DFT results

At the r2SCAN+U level, KFePtO4 (space group Pnma) shows a total moment μ_tot of 0.00 μB per formula unit.
At the DFT (r2SCAN) level, U2ZrO4Cl8 (space group P-1) shows a magnetic moment of 0.00 μB/formula unit.
At the DFT (r2SCAN) level, Sr8CuGa2 (space group C2/m) shows a total moment μ_tot of 0.00 μB per formula unit.
According to MS2, D022 VPt3 (space group I4/mmm) (remark: other calculations of this phase find no net moment) has a magnetic moment of 1.03 μB/formula unit.
According to r2SCAN+rVV10, LaYNi2Te5 (space group P1) has a magnetic moment of 0.17 μB per formula unit.
At the DFT (r2SCAN) level, MgMnAl (space group Pmmm) (remark: another spin order may be lower) shows a magnetic moment per formula unit of 3.08 μB.
According to DFT (LDA), Rb2VMnF6 (space group Fm-3m) has a magnetic moment of 2.0 μB per formula unit.
According to hybrid DFT (HSE06), ZrCo2Ge (space group Immm) (remark: another spin order may be lower) has a net moment per formula unit of 2.09 μB.
According to r2SCAN+rVV10, SrY3Si4 (space group P-1) (remark: the magnetic order is undecided) has a total spin moment per formula unit of 0.50 μB.
According to DFT-PBE, KSbS2 (space group C2/c) has a total spin moment of 0.00 μB/formula unit.
According to DFT (LDA), Fe3CoNi8 (space group Pmmm) (remark: another spin order may be lower) has a total magnetic moment per formula unit of 14.53 μB.
According to DFT (r2SCAN), Fe2Ir3 (space group R-3m) has a total magnetic moment of 0.00 μB/formula unit.
At the r2SCAN+U level, CuMg2IrO6 (space group P21/c) shows a magnetic moment per formula unit of 0.00 μB.
According to r2SCAN+D4, S2Cl2 (space group Fdd2) has a magnetic moment of 0.00 μB/formula unit.
At the DFT (r2SCAN) level, NaLiCrO4 (space group Imma) shows a net moment per formula unit of 0.00 μB.
At the DFT-PBEsol level, CoFeNi2 (space group Pmmm) (remark: not the ground state) shows a net magnetic moment of 0.00 μB per formula unit.
According to PW91, EuCdZnP2 (space group P3m1) (remark: another spin order may be lower) has a magnetic moment of 7.00 μB per formula unit.
At the WC level, CoCu2 (space group P-3m1) shows a magnetic moment per formula unit of 1.55 μB.
According to DFT (r2SCAN), BiNbO4 (space group P2/c) has a total spin moment per formula unit of 0.00 μB.
According to r2SCAN+rVV10, KLa3Te4 (space group P63/mmc) has a total magnetic moment of 0.00 μB per formula unit.
At the DFT (r2SCAN) level, HfMnIrRh (space group F-43m) shows a net moment per formula unit of 5.00 μB.
According to DFT (r2SCAN), NiZn2 (space group Cmcm) has a total magnetic moment of 0.00 μB per formula unit.
At the DFT-PBEsol level, Ba3VSe5 (space group I4/mcm) shows a total magnetic moment of 1.00 μB/formula unit.
At the DFT (r2SCAN) level, GdSF (space group P4/nmm) shows a magnetic moment of 7.00 μB/formula unit.
At the r2SCAN+rVV10 level, spinel Y2CdSe4 (space group Fd-3m) shows a magnetic moment of 0.00 μB per formula unit.
According to r2SCAN+rVV10, TaPtTe3 (space group C2/m) has a net moment per formula unit of 0.00 μB.
According to r2SCAN+U, Na2Li4Mg2O5 (space group P42/mnm) has a total spin moment of 0.00 μB/formula unit.
According to DFT (r2SCAN), Lu3VO7 (space group C2/m) has a total magnetic moment of 0.00 μB per formula unit.
According to DFT (r2SCAN), CuPt3O4 (space group Pm-3n) (remark: the magnetic order is undecided) has a net magnetic moment of 0.13 μB per formula unit.
At the DFT (r2SCAN) level, Hf8C2O (space group C2/m) shows a magnetic moment of 0.00 μB per formula unit.
At the r2SCAN+rVV10 level, CsNbN2 (space group I-42d) shows a total spin moment of 0.00 μB/formula unit.
According to B3LYP, Ag2AlBS4 (space group I-4) has a magnetic moment per formula unit of 0.00 μB.